Simulation summary

orthorhombic K₂O₂Pd (Immm, orthorhombic) | DFT-HSE06 | magnetic moment 0.00 μB per formula unit
monoclinic CrFe₃O₆ (C2/m, monoclinic) | r2SCAN+U | magnetic moment 2.0 μB per formula unit
kesterite copper zinc silicon sulfide (I-4, tetragonal) | DFT-r2SCAN | magnetic moment 0.00 μB per formula unit
orthorhombic Cu₂PbS₂Te (Cmc2₁, orthorhombic) | DFT-r2SCAN | magnetic moment 0.00 μB per formula unit
orthorhombic B₂CsNbO₆ (Pmn2₁, orthorhombic) | DFT-r2SCAN | magnetic moment 0.00 μB per formula unit
tetragonal FeI₄Li (P-42c, tetragonal) | r2SCAN+rVV10 | magnetic moment 0.00 μB per formula unit
monoclinic Hf₉N₂₄Ta₇ (Pm, monoclinic) | DFT-r2SCAN | magnetic moment 0.00 μB per formula unit
tetragonal CoIr₄Sc₅ (P4/mmm, tetragonal) | DFT-r2SCAN | magnetic moment 0.45 μB per formula unit
orthorhombic In₄S₅Se (Imma, orthorhombic) | r2SCANh | magnetic moment 0.00 μB per formula unit
orthorhombic Ir₅Mo (Cmmm, orthorhombic) | DFT-r2SCAN | magnetic moment 0.00 μB per formula unit
chalcopyrite zinc germanium arsenide | DFT-HSE06 | magnetic moment 0.00 μB per formula unit
hexagonal Ni₅Pd (P-62m, hexagonal) | DFT-r2SCAN (remark: another spin order may be lower) | magnetic moment 4.00 μB per formula unit
FeSi-type chromium monosilicide | DFT-r2SCAN (remark: the magnetic order is undecided) | magnetic moment 0.59 μB per formula unit
tetragonal Ce₁₆Cu₂O₄₀Zr₃ (P-4, tetragonal) | DFT-r2SCAN | magnetic moment 0.00 μB per formula unit
monoclinic manganese chloride (C2/m, monoclinic) | LDA (VWN)+U | magnetic moment 0.00 μB per formula unit
SrCo2HfO6 (R-3c) | DFT-r2SCAN | magnetic moment 0.00 μB per formula unit
monoclinic F₆LuSb (Cm, monoclinic) | PBE0 | magnetic moment 0.00 μB per formula unit
cubic sodium orthoniobate (I-43m, cubic) | DFT-r2SCAN | magnetic moment 0.00 μB per formula unit
trigonal As₂BiMg₃P (P3m1, trigonal) | r2SCAN+rVV10 | magnetic moment 0.00 μB per formula unit
trigonal BC₄Nb₄ (P3m1, trigonal) | DFT-r2SCAN | magnetic moment 0.00 μB per formula unit
monoclinic CdGe₃O₂₄P₆Sr₂ (C2/c, monoclinic) | r2SCANh | magnetic moment 0.00 μB per formula unit
rhombohedral KPb₂SbTe₄ (R-3m, rhombohedral) | r2SCAN+rVV10 | magnetic moment 0.00 μB per formula unit
hexagonal In₂Pd₃Sr (P6/mmm, hexagonal) | r2SCAN+rVV10 | magnetic moment 0.00 μB per formula unit
tetragonal Cu₁₁Sb₂V₃ (P4mm, tetragonal) | DFT-r2SCAN | magnetic moment 0.00 μB per formula unit